formula & space group & theory & result \\
\hline
Ag3AsCl6 & #11 & r2SCAN & unit-cell volume (Z = 2) 507.0 Å³ \\
NbMoAl10 & P312 & vdW-DF-cx & unit-cell volume 188.6 Å³; number of formula units Z 1 \\
Al4Te4BrClI2 & P1 & PET-MAD-S 1.6+D3(BJ) (machine-learned potential) & unit-cell volume (12 atoms) 418.5 Å³; volume per atom 34.87 Å³ \\
InAlNSb & #156 & PET-OMAD-S (machine-learned potential) & unit-cell volume (4 atoms) 85.54 Å³; volume per atom 21.38 Å³ \\
In4GaN3As2 & #160 & PBEsol & unit-cell volume (hexagonal axes, 30 atoms) 570.4 Å³; volume per atom 19.01 Å³ \\
Tb2Te2S & #166 & HSE06+D3 & unit-cell volume (hexagonal axes) 428.2 Å³; number of formula units Z 3 \\
MoPd4 & I4/m & MEAM (force field) & unit-cell volume 148.1 Å³; number of atoms in the cell 10; volume per atom 14.81 Å³ \\
InAl2N3 & #136 & r2SCAN & unit-cell volume 297.4 Å³; number of formula units Z 4 \\